Calculated properties

Ta6CN2 [P-31m, trigonal]
functional: r²SCAN
orbital-resolved DOS at E_F for Ta 5d (eV⁻¹ per Ta atom): 0.40
orbital-resolved DOS at E_F for C 2p (eV⁻¹ per C atom): 0.059
orbital-resolved DOS at E_F for N 2p (eV⁻¹ per N atom): 0.037

ScAsS3 [Pnma, orthorhombic]
functional: r²SCAN+rVV10 shifted to the HSE06 gap
refractive index in the long-wavelength limit: 2.80
optical permittivity ε_opt: 7.85
RI at 589 nm: 3.14
optical anisotropy Δn in the long-wavelength limit: 0.191
birefringence at a wavelength of 589 nm: 0.099
optical absorption edge at 1 μm⁻¹ (direct transitions only): 1.70 eV

Zr5Ge2Si2 [Cmce, orthorhombic]
functional: r²SCAN
per-atom electron population of the occupied Si(3p) states: 3.0
mean energy of the filled silicon 3p states measured from the Fermi level: -3.07 eV

BaCuF4 [Cmc21, orthorhombic]
functional: r²SCAN
remark: without LO-TO splitting
highest-frequency Γ mode without LO–TO splitting: 541 cm-1

BiGa2S4 [P4/nnc, tetragonal], sulfur-site nitrogen, growth conditions giving the lowest defect formation energy
functional: r²SCAN with HSE06 band edges
formation energy with the Fermi level at midgap: 2.04 eV

Mo2O5 [Pmmn]
functional: r²SCAN+U+rVV10
B_0: 124 GPa

GaAl3N4 [Cm], Si on Ga's site, in the growth that favours it most
functional: r²SCAN with HSE06 band edges
E_form at the VBM (q = +1): -2.76 eV
E_form at the VBM (q = 0): 2.07 eV

Rh2InGa2 [P4/mbm, tetragonal]
functional: r²SCAN
V/N: 16 Å³ per atom

half-Heusler LiGaSi, p-type conduction
functional: HSE06+SOC
thermoelectric power at 900 K and a carrier density of 1e+18 cm⁻³: 164 uV/K
thermoelectric power at 900 K and a carrier density of 1e+19 cm⁻³: 353 uV/K
thermoelectric power at 900 K and a carrier density of 1e+20 cm⁻³: 224 uV/K
thermoelectric power at 900 K and a carrier density of 1e+21 cm⁻³: 72 uV/K

Ba8Pt3Ag2 [C2/m]
functional: r²SCAN
ρ × λ (worst axis): 60.8 ×10⁻¹⁶ Ω m²

tetragonal perovskite PbTiO3, oxygen-site nitrogen, Wyckoff position 2c at (0.5, 0, 0.35)
functional: r²SCAN with HSE06 band edges
triple donor level (+3/+2) above E_v: 0.33 eV
triple donor level (+3/+2) below E_c: 2.73 eV

Ca2CuO3 [Immm]
functional: r²SCAN
relative change in cell parameter a (%) for a relative volume change of 1%: 0.51
percent change in lattice parameter b per 1% change in volume: 0.26
relative change in cell parameter c (%) for a relative volume change of 1%: 0.23

SrIrZn3 [P4/nmm, tetragonal]
functional: r²SCAN
real relative permittivity (n² − k²) at 633 nm: 2.5
imaginary permittivity ε″ at 633 nm: 20

AgPtO2 [P2/m]
functional: evGW0
calculated VBM–CBM gap: 1.6 eV

Ca2Zn3In [Fmmm]
functional: r²SCAN
per-atom electron population of the occupied Zn(3d) states: 10
mean energy of the filled zinc 3d states measured from the Fermi level: -7.23 eV
per-atom electron population of the occupied In(5s) states: 1.6
mean energy of the filled indium 5s states measured from the Fermi level: -5.53 eV
per-atom electron population of the occupied In(5p) states: 3.5
mean energy of the filled indium 5p states measured from the Fermi level: -1.80 eV

Bi2STeCl2 [P3m1, trigonal]
functional: rVV10
wavenumber of the lowest-lying optical phonon at the Brillouin zone centre (negative if imaginary): 22.27 cm-1

ScTaO4 [Pnc2, orthorhombic], native tantalum interstitial, growth conditions giving the lowest defect formation energy
functional: r²SCAN with HSE06 band edges
E_form at the VBM (q = +4): -11.64 eV
E_form at the VBM (q = +3): -8.10 eV
E_form at the VBM (q = +2): -4.14 eV
E_form at the VBM (q = +1): 0.03 eV
E_form at the VBM (q = 0): 4.36 eV

MgAl3Ge3 [R-3]
functional: r²SCAN
color coordinate L*: 71
CIELAB a* (+ red, − green): -3
color parameter b*: -9
CIELAB chroma C*: 10

CaMg2Al2N4 [Cm, monoclinic], at a temperature of 600 K
functional: r²SCAN
median phonon MFP for thermal transport: 14 nm
median phonon group velocity (heat-carrying modes): 4.5 km/s
median lifetime of heat-carrying phonons: 3.1 ps

Pd5InGe [P4/mmm], neutral Ge vacancy, 28-atom cell
functional: r²SCAN-L
density of states N(E) averaged over approximately E_F ± 0.4 eV: 0.514 states/eV per atom

V3Co5 [Cmmm, orthorhombic]
functional: r²SCAN
imaginary part of the interband dielectric function at 3 eV: 31
imaginary part of the interband dielectric function at 5 eV: 8.7

amorphous Zr35Te65 oxide
functional: r²SCAN+rVV10
remark: a learned potential made the glass; this method failed its lab check; its conductivities tend to be low
Allen–Feldman thermal conductivity κ_AF at T = 600 K: 0.673 W/m·K

Sr2Nb2O7 [C2/m], (110) surface, 11.2 Å film
functional: HSE03
calculated VBM–CBM gap: 5.4 eV
measured: bulk Sr2Nb2O7 ((110) layered perovskite, Cmc21): band gap 4.1 eV

Mg3Ir2PtIn3 [P-62m, hexagonal]
functional: r²SCAN
real relative permittivity (n² − k²) at 633 nm: -3.6
imaginary permittivity ε″ at 633 nm: 11

HfSnF6 [Fm-3m, cubic]
functional: r²SCAN
density of states effective mass for electrons: 2.2 mₑ
300 K effective density of conduction-band states N_C: 7.9e+19 cm^-3
energy difference between the first and second conduction bands: 0.58 eV
effective mass (holes): 0.81 mₑ
density-of-states mass m_d* for holes: 1.9 mₑ
VB effective density of states at 300 K: 6.8e+19 cm^-3

C14H11Cl2NO [Cc, monoclinic]
functional: r²SCAN+rVV10
Bader partial charge averaged over C sites: 0.14 e
Bader partial charge averaged over H sites: 0.10 e
Bader partial charge averaged over O sites: -1.25 e
Bader partial charge averaged over N sites: -1.34 e
Bader partial charge averaged over Cl sites: -0.24 e

Sr2ScNbO6 [R-3, rhombohedral], lattice fixed to that of Sr2ScBiO6
functional: r²SCAN
ε_s: 112

La2AuZn4Si3 [P-4m2, tetragonal]
functional: r²SCAN
volume-specific absorption cross-section σ_abs/V of a small sphere in H₂O (400–700 nm): 12 μm²/μm³
volume-specific absorption cross-section σ_abs/V of a small sphere in H₂O (700–1350 nm): 4.6 μm²/μm³

wurtzite MgS
functional: r²SCAN
optical permittivity ε_opt: 3.76
lowest Γ-point optical vibrational wavenumber: 92 cm-1
highest zone-centre vibrational frequency including the LO shift: 438 cm-1
measured: MgS (rock-salt, Fm-3m): electronic permittivity 5.11

Ba7CaIr2O12 [R32]
functional: r²SCAN
√⟨u²⟩ per Cartesian component for Ba at 0 K: 0.037 Å
√⟨u²⟩ per Cartesian component for Ca at 0 K: 0.046 Å
√⟨u²⟩ per Cartesian component for Ir at 0 K: 0.027 Å
√⟨u²⟩ per Cartesian component for O at 0 K: 0.060 Å

Fe6Ge2N [P4/mmm, tetragonal]
functional: r²SCAN
C11: 282 GPa
C12: 67.3 GPa
C13: 130 GPa
C33: 179 GPa
C44: 72.5 GPa
C66: 69.2 GPa

CeSe4Br6 [P-1, triclinic]
functional: r²SCAN+SOC
spin splitting of the valence band: 0.00 meV
valence-band spin-splitting strength α_v: 0.00 eV Å
conduction band spin-splitting energy: 0.00 meV
conduction band spin splitting parameter α_c: 0.00 eV Å